formula  space group  theory  cell volume (hexagonal axes, 24 atoms) [Å³]
Sn₃Si₅  R3m, rhombohedral  PET-MAD-S 1.6 (machine-learned potential)  603.4